KGeAs (space group P6_3mc, No. 186) by r2SCAN+rVV10 → V/N 27 A^3/atom
BaPbLaFeO6 (space group P1, No. 1) by HSE06 hybrid DFT → V/N 14 A^3/atom